Ni2CuB in C2/m was studied in r²SCAN, where its Vzz(Cu) equals 1.06 ×10²¹ V/m², its EFG asymmetry (Cu) equals 0.67, its abs(CQ) for Cu equals 5.65 MHz, its highest Cu NQR frequency equals 3.03 MHz, its Vzz(B) equals 0.22 ×10²¹ V/m² and its EFG asymmetry (B) equals 0.03.

Within r²SCAN, the cobalt ruthenium telluride CoRuTe4 in P21/c, no. 14 is found to have a Vzz(Co) of -3.23 ×10²¹ V/m², an EFG asymmetry (Co) of 0.15, an abs(CQ) for Co of 32.8 MHz, a highest Co NQR frequency of 7.02 MHz, a Vzz(Ru) of -4.82 ×10²¹ V/m² and an EFG asymmetry (Ru) of 0.40.

C14H20N2O2S in P-1 was studied in r2SCAN+rVV10, where its Vzz(S) equals 1.37 ×10²¹ V/m², its EFG asymmetry (S) equals 0.50, its abs(CQ) for S equals 2.30 MHz and its highest S NQR frequency equals 1.20 MHz.

the V-Ru-Rh-Ga compound VRuRhGa in P4mm, no. 99 was studied in r²SCAN, where its Vzz(V) equals 2.66 ×10²¹ V/m², its EFG asymmetry (V) equals 0.00, its abs(CQ) for V equals 3.35 MHz, its highest V NQR frequency equals 0.717 MHz, its Vzz(Ru) equals -1.70 ×10²¹ V/m² and its EFG asymmetry (Ru) equals 0.00.

Within r²SCAN, Ti6SnBi in Pm-3 is found to have a Vzz(Ti) of 1.58 ×10²¹ V/m², an EFG asymmetry (Ti) of 0.74, an abs(CQ) for Ti of 9.42 MHz, a highest Ti NQR frequency of 1.90 MHz, a Vzz(Sn) of 0.00 ×10²¹ V/m² and a Vzz(Bi) of 0.00 ×10²¹ V/m².

the nickel manganese oxide NiMn15O32 in R-3m, no. 166 was studied in r2SCAN+U, where its Vzz(Ni) equals 2.08 ×10²¹ V/m², its EFG asymmetry (Ni) equals 0.00, its abs(CQ) for Ni equals 8.15 MHz and its highest Ni NQR frequency equals 4.08 MHz.

Within r2SCAN+rVV10, ordered SiTe1.5S0.5 in Cm, no. 8 is found to have a Vzz(Si) of 0.36 ×10²¹ V/m², an EFG asymmetry (Si) of 0.55, a Vzz(S) of -12.7 ×10²¹ V/m², an EFG asymmetry (S) of 0.76, an abs(CQ) for S of 21.4 MHz and a highest S NQR frequency of 11.7 MHz.

Within r²SCAN, the Ti-Ta-Mn-Rh compound TiTaMnRh in P4mm, no. 99 is found to have a Vzz(Rh) of -4.17 ×10²¹ V/m² and an EFG asymmetry (Rh) of 0.00.

Within r2SCAN+U, GeVO5P in P-1, no. 2 is found to have a Vzz(Ge) of -25.6 ×10²¹ V/m², an EFG asymmetry (Ge) of 0.15, an abs(CQ) for Ge of 121 MHz, a highest Ge NQR frequency of 20.2 MHz, a Vzz(V) of -5.93 ×10²¹ V/m² and an EFG asymmetry (V) of 0.25.

Within r2SCAN+rVV10, BaPb4Te5 in Immm is found to have a Vzz(Ba) of -6.62 ×10²¹ V/m², an EFG asymmetry (Ba) of 0.43, an abs(CQ) for Ba of 37.8 MHz and a highest Ba NQR frequency of 19.5 MHz.

the Sr-Zn-Ga-Sn compound SrZn2GaSn in I4mm, no. 107 was studied in r²SCAN, where its Vzz(Sr) equals 2.12 ×10²¹ V/m², its EFG asymmetry (Sr) equals 0.00, its abs(CQ) for Sr equals 15.6 MHz, its highest Sr NQR frequency equals 2.60 MHz, its Vzz(Zn) equals -2.96 ×10²¹ V/m² and its EFG asymmetry (Zn) equals 0.47.

Within r²SCAN, the lithium scandium fluoride Li4ScF7 in F-43m, no. 216 is found to have a Vzz(Li) of 0.031 ×10²¹ V/m², an EFG asymmetry (Li) of 0.00, an abs(CQ) for Li of 0.030 MHz, a highest Li NQR frequency of 0.015 MHz and a Vzz(Sc) of 0.00 ×10²¹ V/m².

MgSiAsP in I212121, no. 24 was studied in r²SCAN, where its Vzz(As) equals -16.6 ×10²¹ V/m², its EFG asymmetry (As) equals 0.90, its abs(CQ) for As equals 125 MHz, its highest As NQR frequency equals 70.4 MHz, its Vzz(P) equals -7.03 ×10²¹ V/m² and its EFG asymmetry (P) equals 0.86.

the V-Fe compound V8Fe in I4/mmm, no. 139 was studied in r²SCAN, where its Vzz(Fe) equals 2.77 ×10²¹ V/m² and its EFG asymmetry (Fe) equals 0.00.

Ca2AlVO5 in Cm was studied in r2SCAN+U, where its Vzz(V) equals -5.28 ×10²¹ V/m², its EFG asymmetry (V) equals 0.76, its abs(CQ) for V equals 6.64 MHz and its highest V NQR frequency equals 1.33 MHz.

the thorium manganese germanide ThMn2Ge2 in I4/mmm, no. 139 was studied in r²SCAN, where its Vzz(Th) equals 1.85 ×10²¹ V/m², its EFG asymmetry (Th) equals 0.00, its abs(CQ) for Th equals 139 MHz, its highest Th NQR frequency equals 41.7 MHz, its Vzz(Mn) equals -1.19 ×10²¹ V/m² and its EFG asymmetry (Mn) equals 0.00.